Computed values

Formula  Symmetry  Method  Vibrational Helmholtz energy A_vib at 50 K [meV per atom]  Vibrational Helmholtz energy A_vib at 100 K [meV per atom]  Vibrational Helmholtz energy A_vib at 200 K [meV per atom]  Vibrational Helmholtz energy A_vib at 298 K [meV per atom]  Vibrational Helmholtz energy A_vib at 600 K [meV per atom]  Vibrational Helmholtz energy A_vib at 1000 K [meV per atom]
ZnGa₂Se₂S₂  C2  r²SCAN  35  32  14  -14  -142  -371
CaPo  Fm-3m  r²SCAN+rVV10  19  11  -18  -59  -228  -513
BeCdSn2P4  I-4  r²SCAN  46  42  27  3  -110  -319
Ag₃CrF₆  R3̄c  r²SCAN+U  39  34  13  -17  -150  -384
CaCu₃Ga₂Ta₂O₁₂  Pn3̄  r²SCAN  66  65  56  40  -44  -212
BaFe₂P₂  I4/mmm  r²SCAN  38  35  19  -8  -130  -350
Na₂Mg(CO₃)₂  R3̄  r²SCAN  98  97  89  74  -3  -154
RhSbO₄  I4₁md  r²SCAN  76  75  68  55  -21  -176
TaCl₄  C2/m  r²SCAN+rVV10  35  31  13  -16  -146  -378
ZrMoP  P6̄2m  r²SCAN  44  42  31  10  -96  -295
K₃NpO₄(O₂)  P2₁/c  r²SCAN  51  48  32  8  -105  -312
Ho(OH)₂Cl  P2₁/m  r²SCAN+rVV10  138  136  128  112  34  -119